Task: estimate the r²SCAN+rVV10 result for Li3Ag3Sb2S6 (space group No. 1).
Answer: unit cell volume 289.2 Å³, number of atoms in the cell 14 and volume per atom 20.66 Å³

Q: What does MACE-MPA-0 (machine-learned potential) give for Pd2AuTl (space group P42/mmc)?
A: The unit cell volume (Z = 4) is 286.9 Å³.

Q: What does r²SCAN give for LiBeSb (space group P63mc)?
A: The unit cell volume (6 atoms) is 101.8 Å³.

Q: What does PET-MAD-S 1.6 (machine-learned potential) give for Rb3NaAu2P2 (space group No. 6)?
A: The unit cell volume is 234.0 Å³ and the number of atoms in the cell is 8.